Y₈S₁₁ in Cmcm, No. 63 by HSE06 => computed band gap 0.00 eV